* Cs8Hf4AsF21 (P3m1, #156): DFT (r2SCAN) net magnetic moment 0.0 μB per atom
* NaFeMo2O8 (C2/m): r2SCAN+U net magnetic moment 0.0 μB per atom